Calculated properties

1. BaCu4Ga4 (I4/m): r2SCAN meta-GGA colour CIELAB (L*) 84, colour CIELAB (a*) -2, colour CIELAB (b*) 2, colour CIELAB (C*) 3
2. tetragonal P6 Rh7 Sr2 (No. 113): r2SCAN meta-GGA colour CIELAB (L*) 77, colour CIELAB (a*) -2, colour CIELAB (b*) 2, colour CIELAB (C*) 3
3. hexagonal Hg1 Sn1 Yb1 (No. 186): r2SCAN meta-GGA colour CIELAB (L*) 82, colour CIELAB (a*) -4, colour CIELAB (b*) -4, colour CIELAB (C*) 6
4. monoclinic Ag6 Ga5 Mg1 (No. 12): r2SCAN meta-GGA colour CIELAB (L*) 92, colour CIELAB (a*) -1, colour CIELAB (b*) 1, colour CIELAB (C*) 1